{"formula": "Br2Cl2Li2Mn", "sg": "Pmm2", "case": "(2,2) superlattice", "xc": "WC", "calculated band gap [eV]": 1.53}
{"formula": "K4O7V2", "sg": "C2/m", "xc": "r2SCAN shifted to the HSE06 gap", "direct optical absorption onset E_onset at 1 μm⁻¹ [eV]": 5.12, "calculated onset energy in excess of the band gap Eg [eV]": 0.05, "direct optical absorption onset E_onset at 10 μm⁻¹ [eV]": 5.30, "589 nm absorption coefficient due to k-conserving transitions [per μm]": 0.00, "limiting efficiency of a 0.5-micrometre-thick solar cell based on the direct absorption spectrum [%]": 0.0}
{"formula": "CsIrGe", "sg": "P4/nmm", "xc": "r2SCAN+rVV10", "calculated band gap including spin-orbit coupling [eV]": 0.00}
{"formula": "amorphous 53.6SiO2·32SrO·11.3TiO2·3.1B2O3", "xc": "r2SCAN with HSE06's shift", "remark": "a learned potential made the glass", "calculated Tauc bandgap Eg [eV]": 4.539, "index of refraction (n) for 633 nm light": 1.658}
{"formula": "AsSe2", "sg": "P2_1", "case": "temperature: 600, bands: hse06, carriers: holes, doping: 19", "xc": "perturbation theory (r2SCAN)", "high-frequency dielectric constant ε∞ used in the AMSET calculation": 10.2}
{"formula": "Au5ScZn4", "sg": "P4/mmm", "xc": "DFT-r2SCAN", "plasma frequency [eV]": 6.78, "root-mean-square Fermi velocity [×10⁵ m/s]": 9.81, "product of resistivity and mean free path [×10⁻¹⁶ Ω m²]": 10.9, "minimum plasma frequency [eV]": 5.21, "ωp,max [eV]": 7.45, "ρλ product along the best axis [×10⁻¹⁶ Ω m²]": 9.22}
{"formula": "GeSi3Ti2", "sg": "P4/mmm", "xc": "DFT-r2SCAN", "atomic volume [Å³ per atom]": 14.6}
{"formula": "BiPbRb", "sg": "P6_3mc", "xc": "DFT-r2SCAN", "atomic volume [Å³ per atom]": 42.8}
{"formula": "Heusler Rh2MnSn", "sg": "Fm-3m", "xc": "DFT-r2SCAN", "reflectance dip wavelength [nm]": 440, "reflectance R(λ_dip) [%]": 37}
{"formula": "Zn2(AsO4)(OH)", "sg": "Pnnm", "xc": "DFT-r2SCAN", "Bader volume averaged over Zn sites [Å³]": 9.5, "Bader volume averaged over H sites [Å³]": 2.9, "Bader volume averaged over As sites [Å³]": 7.7, "Bader volume averaged over O sites [Å³]": 14.6}
{"formula": "BaCo4P4Y", "sg": "P4/mmm", "xc": "DFT-r2SCAN", "perceptual lightness L*": 72, "colour parameter a*": 0.00, "b* value": 8, "CIELAB chroma C*": 8}
{"formula": "Ge3Ir4MgY2", "sg": "P-4m2", "xc": "DFT-r2SCAN", "PDOS(EF) of yttrium 4d orbitals per eV per atom of Y": 0.64, "PDOS(EF) of iridium 5d orbitals per eV per atom of Ir": 0.43, "PDOS(EF) of germanium 4s orbitals per eV per atom of Ge": 0.047, "PDOS(EF) of germanium 4p orbitals per eV per atom of Ge": 0.39}